Ta2NbVO10 (Pm)
functional: GGA-PBEsol
cell volume (14 atoms): 231.2 Å³

V7Ir9 (I4/mmm)
functional: GGA-PBE
cell volume (32 atoms): 447.0 Å³

Hf2Zr4CB5 (P3m1)
functional: GGA-PBEsol
cell volume (Z = 1): 166.3 Å³

perovskite GdO3V
functional: r2SCAN+U
cell volume (20 atoms): 230.6 Å³